Computed values

Q: What does r²SCAN+rVV10 give for Th4AuAs3 in No. 139?
A: The shear modulus is 49 GPa and the Young's modulus is 128 GPa.

Q: What does DFT-r2SCAN give for CeScSi-type TbTiGe?
A: The shear modulus is 58.6 GPa, the Young's modulus is 145 GPa, the Poisson ratio is 0.23, the density is 7.28 g/cm³, the hydrostatic bulk modulus is 90.4 GPa and the universal anisotropy index is 0.51.

Q: What does DFT-r2SCAN give for LaHfNbO6 in No. 163?
A: The shear modulus is 56.6 GPa, the Young's modulus is 150 GPa, the Poisson ratio is 0.32, the density is 6.53 g/cm³, the hydrostatic bulk modulus is 132 GPa and the universal anisotropy index is 0.89.

Task: estimate the DFT-r2SCAN result for Rb2SeO4 in No. 62.
Answer: shear modulus 13.4 GPa, Young's modulus 34.5 GPa, Poisson ratio 0.29, density 3.93 g/cm³, hydrostatic bulk modulus 27.1 GPa and universal anisotropy index 0.21
Experimentally, it has a density of 3.9 g/cm³ (rhombic).

Task: estimate the r²SCAN+U result for Cu3Cr4(PO4)6 in No. 2.
Answer: shear modulus 66.9 GPa, Young's modulus 174 GPa, Poisson ratio 0.30, density 4.06 g/cm³, hydrostatic bulk modulus 143 GPa and universal anisotropy index 1.1

Task: estimate the DFT-r2SCAN result for SbP3O9 in No. 9.
Answer: shear modulus 21.2 GPa, Young's modulus 54.8 GPa, Poisson ratio 0.29, density 3.07 g/cm³, hydrostatic bulk modulus 41.9 GPa and universal anisotropy index 1.5

Task: estimate the DFT-r2SCAN result for CrPS in P213.
Answer: shear modulus 73.9 GPa, Young's modulus 180 GPa, Poisson ratio 0.22, density 3.89 g/cm³, hydrostatic bulk modulus 107 GPa and universal anisotropy index 0.21

Q: What does DFT-r2SCAN give for Zr2TaMn in No. 99?
A: The shear modulus is 54.7 GPa, the Young's modulus is 144 GPa, the Poisson ratio is 0.32, the density is 9.46 g/cm³, the hydrostatic bulk modulus is 130 GPa and the universal anisotropy index is 0.54.